Within r2SCAN+rVV10, hexagonal cadmium sulfide (0001)A covered by YCo₅(0001) (remark: this method failed a lab check: work of separation) is found to have a work of separation per unit area of 2.00 J/m^2.